Simulation summary

MACE-MPA-0 (machine-learned potential) gives NbTaLi2O6 (Amm2) a volume of the conventional unit cell of 293.8 Å³, a number of formula units Z of 2 and a volume per atom of 14.69 Å³.